Calculated properties

compound; space group; theory; result
Au₅Sn; R32, #155; r²SCAN; cell volume (hexagonal axes, 18 atoms) 331.0 Å³
K₂AuSbCl₆; Fm3̄m, #225; r²SCAN; "cell volume V 1181 Å³; number of formula units Z 4"